Simulation summary

compound; symmetry; method; unit-cell volume [Å³]; number of formula units Z; volume per atom [Å³]
SbSeBr; P63mc; rev-vdW-DF2; 179.0; 2; 29.84